R3m MoS2(0001) on P63/mmc MoTe2(0001), fit 2 by r2SCAN+rVV10 -> W_sep 0.318 J/m2, shortest distance across the interface 3.59 Å, interface dipole (ID) 0.130 eV
Na(110)/zinc blende-type BN(110) interface by r2SCAN+rVV10 (remark: this method failed its lab check) -> W_sep 0.58 J/m2, Wad (capped at 2γ_metal) 0.53 J/m2, Young's contact angle 0 °
cubic SrTiO3(110)/cubic La2O3(110) by r2SCAN+rVV10 -> W_sep 1.80 J/m2, shortest distance across the interface 1.89 Å, interface dipole (ID) 1.70 eV
hexagonal Hf2S(10-10)/fcc Cu(111), coincidence cell 2 by r2SCAN+rVV10 -> W_sep 2.57 J/m2, shortest distance across the interface 2.14 Å, contact potential -0.582 eV
Ru(0001)/Ta2O5(111) interface by r2SCAN+rVV10 (remark: this method failed a lab check: a work of adhesion's change between two substrates) -> W_sep 1.58 J/m2, Wad (capped at 2γ_metal) 1.58 J/m2, Young's contact angle 121 °
orthorhombic MgTi2O5(110)/monoclinic ScNbO4(010) by r2SCAN+rVV10 -> W_sep 1.35 J/m2, shortest distance across the interface 2.02 Å, interface dipole (ID) -0.0460 eV
Fd-3m Ge(111) on I4/mmm Ca4Sb2O(001) by r2SCAN+rVV10 -> W_sep 0.964 J/m2, shortest distance across the interface 2.82 Å, interface dipole (ID) 1.95 eV
I4/m Nb5Se4(100) on Fm-3m GeTe(110) by r2SCAN+rVV10 (remark: this method failed a lab check: work of separation) -> W_sep 0.30 J/m2
h-YInO3(10-10)/cubic YNiBi(100) by r2SCAN+rVV10 -> W_sep 2.01 J/m2, shortest distance across the interface 1.91 Å, interface dipole (ID) -0.747 eV
cubic NaF(100)/orthorhombic perovskite BaTiO3(100) by r2SCAN+rVV10 -> W_sep 0.699 J/m2, shortest distance across the interface 2.09 Å, interface dipole (ID) -1.42 eV
cubic Si(100)/tetragonal LaCuOS(102) by r2SCAN+rVV10 -> W_sep 1.72 J/m2, shortest distance across the interface 1.74 Å, interface dipole (ID) 2.13 eV
orthorhombic perovskite BaTiO3(010)/cubic InSb(110) by r2SCAN+rVV10 -> W_sep 0.59 J/m2, shortest distance across the interface 2.13 Å, interface dipole (ID) -0.68 eV
cubic InSb(100)/cubic Ge(100), coincidence cell 2 by r2SCAN+rVV10 -> W_sep 1.17 J/m2, shortest distance across the interface 2.61 Å, interface dipole (ID) -0.427 eV
Fm-3m NiSi2(110) on Im-3m W(110) by r2SCAN+rVV10 -> W_sep 4.52 J/m2, shortest distance across the interface 2.54 Å, contact potential -0.200 eV
cubic BP(111)B/trigonal SnS2(0001) by r2SCAN+rVV10 -> W_sep 0.62 J/m2, shortest distance across the interface 1.92 Å, interface dipole (ID) -0.46 eV
hexagonal NbB2(0001)/cubic Co2MnSi(110), coincidence cell 2 by r2SCAN+rVV10 -> W_sep 4.88 J/m2, shortest distance across the interface 2.47 Å, contact potential -0.148 eV
half-Heusler ThNiSn(110)/antiferroelectric PbZrO3(100) by r2SCAN+rVV10 -> W_sep 1.42 J/m2, shortest distance across the interface 2.06 Å, interface dipole (ID) 0.63 eV
P6/mmm YCo5(10-10) on P63/mmc Pt2Si3(0001) by r2SCAN+rVV10 -> W_sep 3.54 J/m2, shortest distance across the interface 2.25 Å, contact potential 0.52 eV
tetragonal SnO2(110)/cubic NaCl(110) by r2SCAN+rVV10 -> W_sep 0.734 J/m2, shortest distance across the interface 2.38 Å, interface dipole (ID) 1.28 eV
orthorhombic Ca2SiO4(100)/NaCl-type KI(110) by r2SCAN+rVV10 -> W_sep 1.04 J/m2, shortest distance across the interface 2.77 Å, interface dipole (ID) -0.63 eV
fcc Co(110)/orthorhombic Si2CN4(100) by r2SCAN+rVV10 (remark: this method failed a lab check: work of separation) -> W_sep 1.89 J/m2
trigonal TiTe2(0001)/3C-Ag(111) by r2SCAN+rVV10 -> W_sep 0.99 J/m2, shortest distance across the interface 2.78 Å, contact potential 0.55 eV
Fm-3m Ni(100) on Pnma NiGe(001) by r2SCAN+rVV10 -> W_sep 3.77 J/m2, shortest distance across the interface 2.27 Å, contact potential 0.47 eV
rhombohedral Zr3O(0001)/trigonal MgBr2(0001) by r2SCAN+rVV10 (remark: this method failed a lab check: work of separation) -> W_sep 0.223 J/m2
pyrite-type PtAs2(110)/cubic perovskite RbGeI3(110) by r2SCAN+rVV10 -> W_sep 0.66 J/m2, shortest distance across the interface 2.55 Å, interface dipole (ID) -0.79 eV
cubic BaS(100)/cubic BaSe(100) by r2SCAN+rVV10 -> W_sep 0.919 J/m2, shortest distance across the interface 3.20 Å, interface dipole (ID) -0.331 eV
Au(001)/AlF3(01−12) interface by r2SCAN+rVV10 (remark: this method failed a lab check: a work of adhesion's change between two substrates) -> W_sep 0.34 J/m2, Wad (capped at 2γ_metal) 0.34 J/m2, Young's contact angle 139 °
cubic RuAl(110)/cubic InP(110) by r2SCAN+rVV10 (remark: this method failed a lab check: work of separation) -> W_sep 2.54 J/m2
face-centered cubic Au(100)/rock-salt NiO(100) by r2SCAN+rVV10 (remark: this method failed a lab check: work of separation) -> W_sep 1.28 J/m2
hexagonal MgB2(10-11)/hexagonal NbN(10-10) by r2SCAN+rVV10 -> W_sep 2.79 J/m2, shortest distance across the interface 1.51 Å, contact potential -1.97 eV
t-ZrO2(001)/K2NiF4-type Ba2ZrS4(001) by r2SCAN+rVV10 -> W_sep 0.833 J/m2, shortest distance across the interface 2.69 Å, interface dipole (ID) 1.77 eV
tetragonal SrS2(100)/tetragonal LaCuOS(102) by r2SCAN+rVV10 -> W_sep 0.94 J/m2, shortest distance across the interface 2.48 Å, interface dipole (ID) 0.48 eV